At the r²SCAN+rVV10 level, orthorhombic As2 Cs2 In1 Rb1 in Ibam, orthorhombic shows a unit cell volume of 901.2 Å³ and a number of formula units Z of 4.
At the MS2 level, rocksalt lanthanum mononitride shows a unit cell volume of 146.6 Å³, a number of atoms in the cell of 8 and a volume per atom of 18.32 Å³.
According to r2SCAN, Ti2AlN in P63/mmc has a unit cell volume of 104.5 Å³ and a number of atoms in the cell of 8.
At the HSE06 level, monoclinic Au1 Pd4 Sn1 in C2, monoclinic shows a conventional cell volume (12 atoms) of 193.2 Å³ and a volume per atom of 16.10 Å³.
According to r2SCAN, RaBe2AsP in Cmcm has a unit cell volume of 396.2 Å³, a number of atoms in the cell of 20 and a volume per atom of 19.81 Å³.
According to r2SCAN, tetragonal B2 Cr1 Rh5 Sc2 in P4/mbm, tetragonal has a cell volume of 265.6 Å³, a number of atoms in the cell of 20 and a volume per atom of 13.28 Å³.
According to PET-MAD-S 1.6 (machine-learned potential), Ti4InC2Sb in P-6m2 has a volume of the conventional unit cell (Z = 1) of 119.6 Å³.
According to r2SCAN, monoclinic Ag2 Al2 S1 Te3 in C2, monoclinic has a cell volume V of 448.6 Å³ and a number of formula units Z of 2.
According to PET-OMat-S (machine-learned potential), orthorhombic In1 Ni1 O3 in Pnma, orthorhombic has a volume of the unit cell of 213.2 Å³, a number of formula units Z of 4 and a volume per atom of 10.66 Å³.
According to r²SCAN+D3(BJ)-ATM, trigonal caesium hexafluorohafnate in P-3m1, trigonal has a volume of the unit cell of 173.2 Å³, a number of atoms in the cell of 9 and a volume per atom of 19.24 Å³.
At the PBEsol level, TaTiNbMo5 in I4mm shows a unit cell volume of 252.5 Å³ and a number of formula units Z of 2.
According to HSE06, triclinic As1 Ge1 P1 Sn1 Zn1 in P1, triclinic has a cell volume (5 atoms) of 110.0 Å³ and a volume per atom of 22.01 Å³.
According to r2SCAN, tetragonal Ga3 Mn4 Nb1 in I4/mmm, tetragonal has a unit cell volume (16 atoms) of 233.8 Å³ and a volume per atom of 14.62 Å³.
At the r2SCAN level, 3C-germanium carbide shows a unit-cell volume of 95.28 Å³ and a number of formula units Z of 4.
At the PBEsol level, trigonal Ge1 Mo2 in P-31m, trigonal shows a cell volume V (9 atoms) of 162.8 Å³.
At the PBEsol+D3(BJ) level, AlInO2Cl2 in Pmm2 shows a unit cell volume of 98.80 Å³ and a number of formula units Z of 1.
At the r²SCAN+D4 level, triclinic H3 P1 S1 in P-1, triclinic shows a unit cell volume of 147.9 Å³ and a number of atoms in the cell of 10.
At the PBEsol level, Mg2Zn4S5Se in Pmm2 shows a volume of the conventional unit cell (Z = 1) of 201.4 Å³.
According to B3LYP, skutterudite iridium triantimonide has a unit cell volume (32 atoms) of 840.3 Å³ and a volume per atom of 26.26 Å³.
According to PBE, trigonal Hf1 N2 Ti1 in P-3m1, trigonal has a cell volume of 44.38 Å³ and a number of atoms in the cell of 4.
According to r2SCAN, FeNiSb2 in Pmma has a conventional cell volume (8 atoms) of 141.1 Å³.
At the r2SCAN level, trigonal Sn1 Sr1 Te2 in P-3m1, trigonal shows a unit cell volume (Z = 3) of 421.9 Å³.
At the r2SCAN level, orthorhombic Ge2 La1 Mn1 in Cmcm, orthorhombic shows a volume of the unit cell of 339.5 Å³ and a number of formula units Z of 4.
At the r²SCAN+rVV10 level, rhombohedral Ag3 Se8 Sn3 in R-3m, rhombohedral shows a unit cell volume (hexagonal axes) of 1065 Å³, a number of atoms in the cell of 42 and a volume per atom of 25.36 Å³.
According to LDA, trigonal Al3 As1 Sb2 in P3m1, trigonal has a unit-cell volume of 157.9 Å³, a number of formula units Z of 1 and a volume per atom of 26.32 Å³.
According to r2SCAN, tetragonal Ga1 Nb1 Pd2 in P4/mmm, tetragonal has a cell volume (4 atoms) of 60.88 Å³.
According to PET-OMat-S (machine-learned potential), cubic cesium tin triiodide in Pm-3m, cubic has a unit cell volume of 249.8 Å³, a number of formula units Z of 1 and a volume per atom of 49.96 Å³.
According to LDA, aluminium arsenide has a unit-cell volume (Z = 4) of 181.1 Å³.
According to PET-OMat-S (machine-learned potential), orthorhombic As1 Ga1 In4 Sb4 in Imm2, orthorhombic has a unit cell volume of 675.5 Å³, a number of formula units Z of 2 and a volume per atom of 33.77 Å³.
At the vdW-DF3-opt2 level, cubic Laves phase YFe2 shows a conventional cell volume (Z = 8) of 369.6 Å³ and a volume per atom of 15.40 Å³.
According to PBEsol, tetragonal Ge1 Rb2 Se4 Zn1 in I-42m, tetragonal has a unit cell volume of 437.6 Å³, a number of atoms in the cell of 16 and a volume per atom of 27.35 Å³.
According to r²SCAN+rVV10, monoclinic Mo1 Se8 Ti2 V1 in Cm, monoclinic has a unit cell volume of 510.2 Å³ and a number of formula units Z of 2.